First-principles data

When CoNi5 intermetallic (space group P4/mmm) ([110] axis strained uniaxially by +0.8%) is calculated with PBEsol+DMFT, the electronic heat capacity coefficient γ is 132.84 mJ/(mol K²).